First-principles data

formula & space group & functional & cell volume (24 atoms) [Å³] \\
\hline
Y2Ti2SiGe & Imma & DFT-HSE06 & 495.8 \\